First-principles data

We ran r2SCAN+rVV10 on pharmacolite (CaHAsO$_4$·2H$_2$O) and found that its rms displacement of Ca along the a axis at 298 K is 0.099 Å, its Ca rms displacement from equilibrium along b, ⟨u_b²⟩^(1/2), at 298 K is 0.099 Å, its root mean square atomic displacement (Ca, ∥ c, 298 K) is 0.100 Å, its rms displacement of H along the a axis at 298 K is 0.194 Å, its H rms displacement from equilibrium along b, ⟨u_b²⟩^(1/2), at 298 K is 0.160 Å and its root mean square atomic displacement (H, ∥ c, 298 K) is 0.186 Å.
When MgHgSn2As4 (I-4) is calculated with r2SCAN+rVV10, the root mean square atomic displacement (Mg, ∥ c, 298 K) is 0.131 Å, the root-mean-square displacement of magnesium perpendicular to the c axis at 298 K is 0.127 Å, the root mean square atomic displacement (Hg, ∥ c, 298 K) is 0.164 Å, the root-mean-square displacement of mercury perpendicular to the c axis at 298 K is 0.156 Å, the root mean square atomic displacement (Sn, ∥ c, 298 K) is 0.105 Å and the root-mean-square displacement of tin perpendicular to the c axis at 298 K is 0.110 Å.
We ran r2SCAN on D019 Co$_3$Pt and found that its root mean square atomic displacement (Co, ∥ c, 298 K) is 0.063 Å, its root-mean-square displacement of cobalt perpendicular to the c axis at 298 K is 0.066 Å, its root mean square atomic displacement (Pt, ∥ c, 298 K) is 0.064 Å and its root-mean-square displacement of platinum perpendicular to the c axis at 298 K is 0.058 Å.
When Cs2GeS4 (C2/m) is calculated with r2SCAN+rVV10, the rms displacement of Cs along the a axis at 298 K is 0.156 Å, the Cs rms displacement from equilibrium along b, ⟨u_b²⟩^(1/2), at 298 K is 0.167 Å, the root mean square atomic displacement (Cs, ∥ c, 298 K) is 0.150 Å, the rms displacement of Ge along the a axis at 298 K is 0.122 Å, the Ge rms displacement from equilibrium along b, ⟨u_b²⟩^(1/2), at 298 K is 0.138 Å and the root mean square atomic displacement (Ge, ∥ c, 298 K) is 0.125 Å.
When KCd(CO$_3$)F (No. 188) is calculated with r2SCAN, the root mean square atomic displacement (O, ∥ c, 298 K) is 0.173 Å, the root-mean-square displacement of oxygen perpendicular to the c axis at 298 K is 0.114 Å, the root mean square atomic displacement (F, ∥ c, 298 K) is 0.093 Å and the root-mean-square displacement of fluorine perpendicular to the c axis at 298 K is 0.239 Å.
We ran r2SCAN+rVV10 on MgSb$_4$Te$_7$ (No. 164) and found that its root mean square atomic displacement (Mg, ∥ c, 298 K) is 0.132 Å, its root-mean-square displacement of magnesium perpendicular to the c axis at 298 K is 0.118 Å, its root mean square atomic displacement (Sb, ∥ c, 298 K) is 0.140 Å, its root-mean-square displacement of antimony perpendicular to the c axis at 298 K is 0.111 Å, its root mean square atomic displacement (Te, ∥ c, 298 K) is 0.119 Å and its root-mean-square displacement of tellurium perpendicular to the c axis at 298 K is 0.102 Å.
When BaCaVO(PO$_4$)$_2$ (No. 14) is calculated with r2SCAN+U, the rms displacement of Ba along the a axis at 298 K is 0.100 Å, the Ba rms displacement from equilibrium along b, ⟨u_b²⟩^(1/2), at 298 K is 0.089 Å, the root mean square atomic displacement (Ba, ∥ c, 298 K) is 0.100 Å, the rms displacement of Ca along the a axis at 298 K is 0.087 Å, the Ca rms displacement from equilibrium along b, ⟨u_b²⟩^(1/2), at 298 K is 0.081 Å and the root mean square atomic displacement (Ca, ∥ c, 298 K) is 0.089 Å.
We ran r2SCAN+U on SrMnP2O7 (P21/c) and found that its rms displacement of P along the a axis at 298 K is 0.075 Å, its P rms displacement from equilibrium along b, ⟨u_b²⟩^(1/2), at 298 K is 0.076 Å, its root mean square atomic displacement (P, ∥ c, 298 K) is 0.078 Å, its rms displacement of O along the a axis at 298 K is 0.102 Å, its O rms displacement from equilibrium along b, ⟨u_b²⟩^(1/2), at 298 K is 0.100 Å and its root mean square atomic displacement (O, ∥ c, 298 K) is 0.106 Å.
We ran r2SCAN on MgZnSnO$_4$ (No. 74) and found that its rms displacement of Sn along the a axis at 298 K is 0.065 Å, its Sn rms displacement from equilibrium along b, ⟨u_b²⟩^(1/2), at 298 K is 0.052 Å, its root mean square atomic displacement (Sn, ∥ c, 298 K) is 0.058 Å, its rms displacement of O along the a axis at 298 K is 0.072 Å, its O rms displacement from equilibrium along b, ⟨u_b²⟩^(1/2), at 298 K is 0.068 Å and its root mean square atomic displacement (O, ∥ c, 298 K) is 0.070 Å.
We ran r2SCAN on CaIn$_2$O$_4$ (calcium indate) (No. 63) and found that its rms displacement of Ca along the a axis at 298 K is 0.070 Å, its Ca rms displacement from equilibrium along b, ⟨u_b²⟩^(1/2), at 298 K is 0.077 Å, its root mean square atomic displacement (Ca, ∥ c, 298 K) is 0.097 Å, its rms displacement of In along the a axis at 298 K is 0.065 Å, its In rms displacement from equilibrium along b, ⟨u_b²⟩^(1/2), at 298 K is 0.063 Å and its root mean square atomic displacement (In, ∥ c, 298 K) is 0.066 Å.
When ordered Ba$_{0.5}$Sr$_{1.5}$Si (No. 26) is calculated with r2SCAN, the rms displacement of Ba along the a axis at 298 K is 0.139 Å, the Ba rms displacement from equilibrium along b, ⟨u_b²⟩^(1/2), at 298 K is 0.131 Å, the root mean square atomic displacement (Ba, ∥ c, 298 K) is 0.124 Å, the rms displacement of Sr along the a axis at 298 K is 0.132 Å, the Sr rms displacement from equilibrium along b, ⟨u_b²⟩^(1/2), at 298 K is 0.123 Å and the root mean square atomic displacement (Sr, ∥ c, 298 K) is 0.135 Å.
When OsSbTe (No. 14) is calculated with r2SCAN, the rms displacement of Os along the a axis at 298 K is 0.054 Å, the Os rms displacement from equilibrium along b, ⟨u_b²⟩^(1/2), at 298 K is 0.052 Å, the root mean square atomic displacement (Os, ∥ c, 298 K) is 0.052 Å, the rms displacement of Sb along the a axis at 298 K is 0.062 Å, the Sb rms displacement from equilibrium along b, ⟨u_b²⟩^(1/2), at 298 K is 0.060 Å and the root mean square atomic displacement (Sb, ∥ c, 298 K) is 0.063 Å.
When Sr$_6$Mn$_5$O$_{15}$ (No. 155) is calculated with r2SCAN+U, the root mean square atomic displacement (Sr, ∥ c, 298 K) is 0.096 Å, the root-mean-square displacement of strontium perpendicular to the c axis at 298 K is 0.085 Å, the root mean square atomic displacement (Mn, ∥ c, 298 K) is 0.063 Å, the root-mean-square displacement of manganese perpendicular to the c axis at 298 K is 0.072 Å, the root mean square atomic displacement (O, ∥ c, 298 K) is 0.084 Å and the root-mean-square displacement of oxygen perpendicular to the c axis at 298 K is 0.097 Å.
When KGdGeS$_4$ (No. 4) is calculated with r2SCAN+rVV10, the rms displacement of Ge along the a axis at 298 K is 0.093 Å, the Ge rms displacement from equilibrium along b, ⟨u_b²⟩^(1/2), at 298 K is 0.101 Å, the root mean square atomic displacement (Ge, ∥ c, 298 K) is 0.108 Å, the rms displacement of S along the a axis at 298 K is 0.109 Å, the S rms displacement from equilibrium along b, ⟨u_b²⟩^(1/2), at 298 K is 0.123 Å and the root mean square atomic displacement (S, ∥ c, 298 K) is 0.116 Å.
We ran r2SCAN on LaAuO$_3$ (No. 57) and found that its rms displacement of La along the a axis at 298 K is 0.071 Å, its La rms displacement from equilibrium along b, ⟨u_b²⟩^(1/2), at 298 K is 0.076 Å, its root mean square atomic displacement (La, ∥ c, 298 K) is 0.068 Å, its rms displacement of Au along the a axis at 298 K is 0.077 Å, its Au rms displacement from equilibrium along b, ⟨u_b²⟩^(1/2), at 298 K is 0.066 Å and its root mean square atomic displacement (Au, ∥ c, 298 K) is 0.059 Å.
When Cd4TeSe2S (I-42m) is calculated with r2SCAN+rVV10, the root mean square atomic displacement (Cd, ∥ c, 298 K) is 0.146 Å, the root-mean-square displacement of cadmium perpendicular to the c axis at 298 K is 0.147 Å, the root mean square atomic displacement (Te, ∥ c, 298 K) is 0.132 Å, the root-mean-square displacement of tellurium perpendicular to the c axis at 298 K is 0.128 Å, the root mean square atomic displacement (Se, ∥ c, 298 K) is 0.128 Å and the root-mean-square displacement of selenium perpendicular to the c axis at 298 K is 0.127 Å.
We ran r2SCAN+U on Cs2MnF4 (I4/mmm) and found that its root mean square atomic displacement (Cs, ∥ c, 298 K) is 0.124 Å, its root-mean-square displacement of cesium perpendicular to the c axis at 298 K is 0.126 Å, its root mean square atomic displacement (Mn, ∥ c, 298 K) is 0.107 Å, its root-mean-square displacement of manganese perpendicular to the c axis at 298 K is 0.096 Å, its root mean square atomic displacement (F, ∥ c, 298 K) is 0.131 Å and its root-mean-square displacement of fluorine perpendicular to the c axis at 298 K is 0.133 Å.
When SrAlTaO$_5$ (No. 15) is calculated with r2SCAN, the rms displacement of Sr along the a axis at 298 K is 0.105 Å, the Sr rms displacement from equilibrium along b, ⟨u_b²⟩^(1/2), at 298 K is 0.066 Å, the root mean square atomic displacement (Sr, ∥ c, 298 K) is 0.142 Å, the rms displacement of Al along the a axis at 298 K is 0.064 Å, the Al rms displacement from equilibrium along b, ⟨u_b²⟩^(1/2), at 298 K is 0.061 Å and the root mean square atomic displacement (Al, ∥ c, 298 K) is 0.072 Å.
When CeSiBO5 (P31) is calculated with r2SCAN+U, the root mean square atomic displacement (Ce, ∥ c, 298 K) is 0.069 Å, the root-mean-square displacement of cerium perpendicular to the c axis at 298 K is 0.067 Å, the root mean square atomic displacement (Si, ∥ c, 298 K) is 0.058 Å, the root-mean-square displacement of silicon perpendicular to the c axis at 298 K is 0.062 Å, the root mean square atomic displacement (B, ∥ c, 298 K) is 0.065 Å and the root-mean-square displacement of boron perpendicular to the c axis at 298 K is 0.068 Å.
We ran r2SCAN+U on Fe$_2$O$_3$ (ferric oxide) (No. 33) and found that its rms displacement of Fe along the a axis at 298 K is 0.067 Å, its Fe rms displacement from equilibrium along b, ⟨u_b²⟩^(1/2), at 298 K is 0.071 Å, its root mean square atomic displacement (Fe, ∥ c, 298 K) is 0.069 Å, its rms displacement of O along the a axis at 298 K is 0.077 Å, its O rms displacement from equilibrium along b, ⟨u_b²⟩^(1/2), at 298 K is 0.081 Å and its root mean square atomic displacement (O, ∥ c, 298 K) is 0.081 Å.